{"formula": "intermetallic La2PtAl", "sg": "R3m", "xc": "r²SCAN", "cell volume per atom [Å³ per atom]": 25.6}
{"formula": "Rb2KIrF6 (rubidium potassium iridium fluoride)", "sg": "C2/m", "xc": "HSE", "calculated electronic band gap [eV]": 4.78}